DFT results

* Cs2LiRuCl6 [P-3m1, no. 164]: DFT-HSE06 calculated band gap E_g 2.10 eV
* Ni2AgIn3 [Cmmm]: DFT-PBEsol atomic volume 18.4 Å³/atom
* InGaSSe2, nanosheet, bilayer, parallel stacking, Se over Se: CHGNet 0.3.0+D3(BJ) (machine-learned potential) interlayer binding energy E_b of the two sheets 0.248 J/m^2
* Ag4HgSi2S7 [Cc, no. 9]: DFT-r2SCAN ε_∞ 6.44, ionic contribution to the dielectric constant 6.30, n 2.54, optical birefringence 0.123, sub-gap reflectivity R 0.189, electronic polarizability 47.0 Å³ per formula unit